First-principles data

Formula; Symmetry; Functional; Excess enthalpy over a mechanical mixture of Cmcm Cs2AuBi and Cmcm K2AuBi [meV atom⁻¹]
Cs3KAu2Bi2; Pm; AM05; 6.810